crystal  space group  method  result
AuInBi  R-3m, No. 166  DFT-PBEsol  unit-cell volume (hexagonal axes) 462.0 Å³; number of atoms in the cell 18
MgGa2HfO6  R3  r2SCAN+D3(BJ)  cell volume V (hexagonal axes, Z = 3) 311.8 Å³; volume per atom 10.39 Å³